{"compound": "α-TeO2", "method": "r2SCAN+D4", "cell volume V (12 atoms) [Å³]": 176.6}
{"compound": "Cu2IBr", "space_group": "P-4m2", "method": "GFN1-xTB (tight binding)", "cell volume V [Å³]": 108.6, "number of formula units Z": 1, "volume per atom [Å³]": 27.15}
{"compound": "SnO2", "space_group": "#227", "method": "PBEsol+SOC", "cell volume V [Å³]": 691.3, "number of formula units Z": 8}
{"compound": "AgLa3GeSe7", "space_group": "#173", "method": "r2SCAN+rVV10", "cell volume V (Z = 2) [Å³]": 622.3}
{"compound": "Al4InSbAs4", "space_group": "#44", "method": "AM05", "cell volume V (20 atoms) [Å³]": 504.7}
{"compound": "SiC2", "space_group": "P42/mmc", "method": "r²SCAN", "cell volume V (Z = 2) [Å³]": 85.08}
{"compound": "YCl3", "space_group": "#12", "method": "vdW-DF-cx", "cell volume V [Å³]": 492.8, "number of formula units Z": 4, "volume per atom [Å³]": 30.80}
{"compound": "Sn2InAu", "space_group": "#160", "method": "GGA-PBEsol", "cell volume V (hexagonal axes) [Å³]": 308.5, "number of atoms in the cell": 12}
{"compound": "NiRh4", "space_group": "#139", "method": "r²SCAN", "cell volume V [Å³]": 131.0, "number of formula units Z": 2}
{"compound": "BaMg2Cu2", "space_group": "I4/mmm", "method": "MS1", "cell volume V [Å³]": 235.8, "number of atoms in the cell": 10}
{"compound": "Bi2Sb2SeTe5", "space_group": "#12", "method": "PET-MAD-S 1.6+D3(BJ) (machine-learned potential)", "cell volume V [Å³]": 659.2, "number of formula units Z": 2}
{"compound": "InGa5P6", "space_group": "Pmm2", "method": "GGA-PBEsol", "cell volume V (12 atoms) [Å³]": 251.0}